Within r²SCAN+rVV10, Zr₅CuAlTe₂ in Cmc2₁ is found to have a unit cell volume (Z = 4) of 769.3 Å³.